Simulation summary

With CAM-B3LYP, we obtain for orthorhombic Mg₂CdHg₂Te₅ in No. 20 (remark: doubtful: it includes the strain energy of another functional's geometry) an energy relative to the C222 ordering of -0.175 meV atom⁻¹.